Calculated properties

| Crystal | Space group | Functional | Result |
|---|---|---|---|
| MgScPdNi | F-43m, cubic | HSE06 | E_f -0.7 eV atom⁻¹ |
| PrOs2B2 | Fddd | r2SCAN | R(450 nm) 43 %; R(550 nm) 52 %; R(633 nm) 54 %; R(650 nm) 54 % |